Simulation summary

When Mg₂RhPt [Fm3̄m, No. 225] is calculated with r2SCAN, the formation energy relative to the convex hull is 0.0 meV atom⁻¹, the cohesive energy E_c is 4.37 eV/atom, the density of states at the Fermi energy is 0.33 per eV per atom, the bare Sommerfeld coefficient is 3.16 mJ/(mol K²), the ρ is 9.61 g/cm^3 and the formation energy per atom including spin-orbit coupling is -0.715 eV/atom.
We ran r2SCAN on Hf₂ZnSb [P2₁/m, No. 11] and found that its formation energy relative to the convex hull is 79 meV atom⁻¹, its cohesive energy E_c is 4.60 eV/atom, its density of states at the Fermi energy is 0.43 per eV per atom, its bare Sommerfeld coefficient is 4.00 mJ/(mol K²), its ρ is 11.3 g/cm^3 and its formation energy per atom including spin-orbit coupling is -0.418 eV/atom.
We ran r2SCAN on RbPt(PO₄)₂ [P3̄, No. 147] and found that its formation energy relative to the convex hull is 45 meV atom⁻¹, its cohesive energy E_c is 4.79 eV/atom, its density of states at the Fermi energy is 0.26 per eV per atom, its bare Sommerfeld coefficient is 7.3 mJ/(mol K²), its ρ is 4.54 g/cm^3 and its formation energy per atom including spin-orbit coupling is -1.805 eV/atom.
When ScMg2Zn [I4/mmm] is calculated with r2SCAN, the formation energy relative to the convex hull is 12 meV atom⁻¹, the cohesive energy E_c is 2.42 eV/atom, the density of states at the Fermi energy is 0.40 per eV per atom, the bare Sommerfeld coefficient is 3.72 mJ/(mol K²) and the ρ is 3.27 g/cm^3.
We ran r2SCAN on Sc₂AuSe [R3̄m, No. 166] and found that its formation energy relative to the convex hull is 82 meV atom⁻¹, its cohesive energy E_c is 4.77 eV/atom, its density of states at the Fermi energy is 0.48 per eV per atom, its bare Sommerfeld coefficient is 4.48 mJ/(mol K²), its ρ is 7.22 g/cm^3 and its formation energy per atom including spin-orbit coupling is -1.289 eV/atom.
We ran r²SCAN+U on FeRu₂O₆ [P4₂/mnm, No. 136] and found that its formation energy relative to the convex hull is 0.0 meV atom⁻¹, its density of states at the Fermi energy is 0.20 per eV per atom, its bare Sommerfeld coefficient is 4.23 mJ/(mol K²) and its ρ is 6.21 g/cm^3.
When Ag₃SnTe₄ [I4̄2m, No. 121] is calculated with r²SCAN+rVV10, the formation energy relative to the convex hull is 45 meV atom⁻¹, the cohesive energy E_c is 2.96 eV/atom, the density of states at the Fermi energy is 0.52 per eV per atom, the bare Sommerfeld coefficient is 9.84 mJ/(mol K²), the ρ is 6.16 g/cm^3 and the formation energy per atom including spin-orbit coupling is -0.090 eV/atom.
When EuHgPb [P6₃mc, No. 186] is calculated with r2SCAN, the formation energy relative to the convex hull is 0.0 meV atom⁻¹, the cohesive energy E_c is 2.41 eV/atom, the density of states at the Fermi energy is 0.17 per eV per atom, the bare Sommerfeld coefficient is 1.23 mJ/(mol K²), the ρ is 10.62 g/cm^3 and the formation energy per atom including spin-orbit coupling is -0.626 eV/atom.
When ordered Mo₃Ge₀.₅Si₀.₅ [Pm3̄, No. 200] is calculated with r2SCAN, the formation energy relative to the convex hull is 2 meV atom⁻¹, the cohesive energy E_c is 5.53 eV/atom, the density of states at the Fermi energy is 0.45 per eV per atom, the bare Sommerfeld coefficient is 4.24 mJ/(mol K²) and the ρ is 9.49 g/cm^3.
When Nb₂V₃Ir [P6₃/mmc, No. 194] is calculated with r2SCAN, the formation energy relative to the convex hull is 27 meV atom⁻¹, the cohesive energy E_c is 6.04 eV/atom, the density of states at the Fermi energy is 0.89 per eV per atom, the bare Sommerfeld coefficient is 12.66 mJ/(mol K²), the ρ is 9.67 g/cm^3 and the formation energy per atom including spin-orbit coupling is -0.383 eV/atom.
When BiSnTe₂ [Cmcm, No. 63] is calculated with r²SCAN+rVV10, the formation energy relative to the convex hull is 100 meV atom⁻¹, the cohesive energy E_c is 2.91 eV/atom, the density of states at the Fermi energy is 0.40 per eV per atom, the bare Sommerfeld coefficient is 3.76 mJ/(mol K²), the ρ is 7.60 g/cm^3 and the formation energy per atom including spin-orbit coupling is -0.155 eV/atom.
We ran r2SCAN on ScFeAl₅ [P4/mmm, No. 123] and found that its formation energy relative to the convex hull is 15 meV atom⁻¹, its cohesive energy E_c is 4.18 eV/atom, its density of states at the Fermi energy is 0.30 per eV per atom, its bare Sommerfeld coefficient is 4.97 mJ/(mol K²) and its ρ is 3.43 g/cm^3.
When K₃Cu₂FeCl₉ [P3̄m1, No. 164] is calculated with r²SCAN+U, the formation energy relative to the convex hull is 35 meV atom⁻¹, the density of states at the Fermi energy is 0.13 per eV per atom, the bare Sommerfeld coefficient is 4.8 mJ/(mol K²) and the ρ is 2.97 g/cm^3.
When SrMgGa2 [Pnma] is calculated with r2SCAN, the formation energy relative to the convex hull is 30 meV atom⁻¹, the cohesive energy E_c is 2.74 eV/atom, the density of states at the Fermi energy is 0.42 per eV per atom, the bare Sommerfeld coefficient is 3.96 mJ/(mol K²) and the ρ is 4.18 g/cm^3.
When YMnNiGe2 [I-4m2] is calculated with r2SCAN, the formation energy relative to the convex hull is 3 meV atom⁻¹, the cohesive energy E_c is 4.60 eV/atom, the density of states at the Fermi energy is 0.33 per eV per atom, the bare Sommerfeld coefficient is 3.90 mJ/(mol K²) and the ρ is 6.83 g/cm^3.
We ran r2SCAN on TiNb₃Cr₈ [P3m1, No. 156] and found that its formation energy relative to the convex hull is 140 meV atom⁻¹, its cohesive energy E_c is 4.18 eV/atom, its density of states at the Fermi energy is 0.63 per eV per atom, its bare Sommerfeld coefficient is 17.9 mJ/(mol K²) and its ρ is 7.51 g/cm^3.
We ran r2SCAN on ThNp3S4 [Cmmm] and found that its formation energy relative to the convex hull is 0.0 meV atom⁻¹, its cohesive energy E_c is 5.93 eV/atom, its density of states at the Fermi energy is 0.47 per eV per atom, its bare Sommerfeld coefficient is 8.88 mJ/(mol K²), its ρ is 9.81 g/cm^3 and its formation energy per atom including spin-orbit coupling is -2.000 eV/atom.
We ran r2SCAN on Th₂CH₂ [P3̄m1, No. 164] and found that its formation energy relative to the convex hull is 0.0 meV atom⁻¹, its cohesive energy E_c is 5.47 eV/atom, its density of states at the Fermi energy is 0.22 per eV per atom, its bare Sommerfeld coefficient is 2.65 mJ/(mol K²), its ρ is 9.98 g/cm^3 and its formation energy per atom including spin-orbit coupling is -0.641 eV/atom.
When CaNiPN [P4/nmm] is calculated with r2SCAN, the formation energy relative to the convex hull is 0.0 meV atom⁻¹, the cohesive energy E_c is 4.83 eV/atom, the density of states at the Fermi energy is 0.37 per eV per atom, the bare Sommerfeld coefficient is 3.52 mJ/(mol K²) and the ρ is 4.44 g/cm^3.
We ran r2SCAN on CaCuIrO₅ [P1, No. 1] and found that its formation energy relative to the convex hull is 66 meV atom⁻¹, its cohesive energy E_c is 4.80 eV/atom, its density of states at the Fermi energy is 0.31 per eV per atom, its bare Sommerfeld coefficient is 5.84 mJ/(mol K²), its ρ is 6.52 g/cm^3 and its formation energy per atom including spin-orbit coupling is -1.403 eV/atom.
When LiBa3Tc2O9 [P-3m1] is calculated with r2SCAN, the formation energy relative to the convex hull is 0.0 meV atom⁻¹, the cohesive energy E_c is 5.47 eV/atom, the density of states at the Fermi energy is 0.22 per eV per atom, the bare Sommerfeld coefficient is 7.8 mJ/(mol K²) and the ρ is 6.36 g/cm^3.
When V₄SnC₂Se [P6̄m2, No. 187] is calculated with r2SCAN, the formation energy relative to the convex hull is 133 meV atom⁻¹, the cohesive energy E_c is 5.48 eV/atom, the density of states at the Fermi energy is 0.52 per eV per atom, the bare Sommerfeld coefficient is 9.84 mJ/(mol K²), the ρ is 6.85 g/cm^3 and the formation energy per atom including spin-orbit coupling is -0.520 eV/atom.
When Cs₂CuSe₂ [C2/m, No. 12] is calculated with r²SCAN+rVV10, the formation energy relative to the convex hull is 33 meV atom⁻¹, the cohesive energy E_c is 3.16 eV/atom, the density of states at the Fermi energy is 0.36 per eV per atom, the bare Sommerfeld coefficient is 4.20 mJ/(mol K²) and the ρ is 4.86 g/cm^3.
When YbZnGaAl₂ [I4mm, No. 107] is calculated with r2SCAN, the formation energy relative to the convex hull is 0.0 meV atom⁻¹, the cohesive energy E_c is 3.15 eV/atom, the density of states at the Fermi energy is 0.35 per eV per atom, the bare Sommerfeld coefficient is 4.15 mJ/(mol K²), the ρ is 6.47 g/cm^3 and the formation energy per atom including spin-orbit coupling is -0.448 eV/atom.